Calculated properties

HSE06 + spin-orbit coupling gives electrons in the conduction band of rhombohedral Mg3MoO6 (R3) a maximum power factor divided by relaxation time at room temperature of 20 ×10¹⁰ W/(m K² s), a maximum power factor divided by relaxation time at 600 K of 28 ×10¹⁰ W/(m K² s) and a maximum power factor divided by relaxation time at 900 K of 27 ×10¹⁰ W/(m K² s).
DFT-r2SCAN predicts that tetragonal EuPt2As2 (P4/nmm) has a size of the spin moment per europium atom with spin-orbit interaction included of 6.73 Bohr magnetons.
DFT-r2SCAN predicts that rhombohedral CsZr3CoP2S2 (R-3m) has a volumetric mass density of 5.43 g/cm^3, a signed distance to the hull of all other phases (positive above) of 21 meV/atom, an energy of cohesion of 5.41 eV atom⁻¹ and a total density of states (TDOS) at EF of 0.19 per eV per atom.
r2SCAN with HSE06 band edges predicts that a Cl substitutional on S in gudmundite (FeSbS) (Δμ at the growth limit of lowest defect ΔHf) has a defect formation energy E^f for a mid-gap Fermi level of 1.56 eV.
DFT-HSE06 predicts that a Sr substitutional on Ag in tetragonal AgCuAl2Te4 (I-42m) has a transition level ε(0/+) measured from the VBM of 1.47 eV and a transition level ε(0/+) measured down from the CBM of 0.02 eV.
DD-RSH-CAM gives an interstitial H atom in tetragonal Cu2MoSe4 (P-42m) (remark: further charges may be stable) a transition level ε(0/+) measured from the VBM of 0.69 eV and a transition level ε(0/+) measured down from the CBM of 0.92 eV.
DFT-PBEsol gives CaMgS2O8 (P-3m1) a lowest optical phonon frequency at Γ (imaginary shown as negative) of -71.46 cm-1, a mean electronic dielectric constant ε∞ of 2.608, an isotropically averaged refractive index n(λ → ∞) of 1.615 and an optical birefringence (extraordinary minus ordinary) of -0.045.
DFT-r2SCAN predicts that orthorhombic Ti3SnO (Cmcm) has a dNN(Ti–O) of 2.09 Å and a dNN(Ti–Sn) of 2.78 Å.
r2SCAN+rVV10 predicts that monoclinic ScVTe2O8 (P21/c) has a bulk modulus B0 of 50 GPa.
HSE06 + spin-orbit coupling predicts that electrons in the conduction band of monoclinic KBPO4F (Cc) has a Seebeck coefficient S at T = 900 K and doping concentration 1e+18 cm⁻³ of -561 uV/K, a Seebeck coefficient S at T = 900 K and doping concentration 1e+19 cm⁻³ of -364 uV/K and a Seebeck coefficient S at T = 900 K and doping concentration 1e+20 cm⁻³ of -178 uV/K.
r2SCAN + spin-orbit coupling predicts that LiTi2Cl6 (C2/m) has a spin magnetisation of 0.18 T.
r2SCAN+rVV10 predicts that triclinic C16H13N3O5S (P-1) has an atomic volume of 9.5 Å³ per atom.
r2SCAN+rVV10 predicts that C7H5Br2NO2 (P-1) has a me* of 11.00 m₀.
r2SCAN+rVV10 gives orthorhombic KMnPuS3 (Cmcm) a me* of 9.50 m₀.
DFT-r2SCAN predicts that orthorhombic Mg2GaTaN4 (Pmn21) has a computed smallest direct gap of 3.71 eV and a computed band gap including spin-orbit coupling of 3.55 eV.
DFT-r2SCAN predicts that tetragonal Ni2Rh4IrPt (P4/mmm) has an EFG tensor eigenvalue Vzz for Rh of -0.46 ×10²¹ V/m².
DFT-r2SCAN gives tetragonal Zr2NbSn (P4/mmm) an average interband ε₂ between 800 and 2500 nm of 37.
r2SCAN+U gives rhombohedral K6MnF12 (R-3) a computed band gap of 0.00 eV.
PET-OMat-S (machine-learned potential) predicts that the (010) surface of LaScC (Pmmn) (18.3 Å film) has a γ_surf of 0.58 J/m².
MS2 predicts that trigonal Au2In2Sn (P-3m1) (remark: doubtful: it includes the strain energy of another functional's geometry) has a formation enthalpy of -0.16 eV atom⁻¹.
DFT-PBEsol gives rhombohedral Na3AuC4N4 (R3c) a lowest optical phonon frequency at Γ (imaginary shown as negative) of 28.71 cm-1, a mean electronic dielectric constant ε∞ of 2.891, an isotropically averaged refractive index n(λ → ∞) of 1.700 and an optical birefringence (extraordinary minus ordinary) of -0.051.
DFT-r2SCAN predicts that tetragonal AgCu2SbS4 (I-42m) has a compressive thermal stress along a per unit temperature rise in a fixed cell at room temperature of 2.2 MPa/K, a compressive thermal stress along b per unit temperature rise in a fixed cell at room temperature of 2.2 MPa/K and a temperature derivative of thermal pressure in the c direction at room temperature of 2.0 MPa/K.
DFT-r2SCAN predicts that cubic Lu3HgN (Pm-3m) has a Lu 5d PDOS at EF (states/eV/Lu atom) of 0.14, a Lu 4f PDOS at EF (states/eV/Lu atom) of 0.00, a Hg 5d PDOS at EF (states/eV/Hg atom) of 0.017 and a N 2p PDOS at EF (states/eV/N atom) of 0.002.
DFT-r2SCAN gives NiAs-type TiSe(10-10) surface (top layer Se, then 2 Ti) a WF of 4.02 eV.
r2SCAN+rVV10 gives triclinic CsInBr3 (P-1) a C45 of -1.9 GPa, a C46 of -0.4 GPa and a C56 of 0.9 GPa.
r2SCAN+U predicts that NaBa2CeF8 (I-4m2) has a formation enthalpy of -4.05 eV atom⁻¹.
MACE-MPA-0 (machine-learned potential) gives tetragonal CaZr2Pt3 (P4/mmm) a lowest optical phonon frequency at Γ (imaginary shown as negative) of 45.61 cm-1.
DFT-r2SCAN predicts that orthorhombic Mg4AuSn2 (Cmmm) has a computed band gap including spin-orbit coupling of 0.00 eV.
r2SCAN+rVV10 gives cubic Fr2LiAcBr6 (Fm-3m) a formation energy relative to the convex hull of 26 meV/atom, a volumetric mass density of 5.21 g/cm^3 and an E_form (SOC) of -2.089 eV atom⁻¹.
DFT-r2SCAN gives cubic NiSi2 (Fm-3m) a computed band gap of 0.00 eV.
DFT-HSE06 predicts that CsSrTaO4 (P21/m) has a computed smallest direct gap of 5.61 eV, a computed band gap including spin-orbit coupling of 5.57 eV and a computed smallest same-k valence-to-conduction gap with SOC of 5.60 eV.
r2SCAN+rVV10 gives orthorhombic ScSbTe3 (Pnma) (at T = 300 K) a median MFP of heat-carrying phonons of 13 nm, a median vg (heat carriers) of 1.3 km s⁻¹ and a median lifetime of the phonons responsible for heat conduction of 11 ps.